Simulation summary

- MgMoIr2 [P4/mmm]: DFT-r2SCAN DOS at EF with SOC 0.56 per eV per atom
- LaAuSi2 [Cmcm]: DFT-r2SCAN DOS at EF with SOC 0.28 per eV per atom